Crystal, Space group, Functional, Result
In2GeS, R-3m, MS0, "conventional cell volume (hexagonal axes, Z = 3) 269.5 Å³; volume per atom 22.46 Å³"
LuNaO8S2, P2_1/m, r2SCAN, conventional cell volume 298.8 Å³; number of formula units Z 2
Ga2S2Te, I4_1md, r2SCAN, conventional cell volume 521.2 Å³; number of atoms in the cell 20; volume per atom 26.06 Å³
AgPd2Pt, P4/mmm, PBEsol+SOC, conventional cell volume (4 atoms) 60.56 Å³; volume per atom 15.14 Å³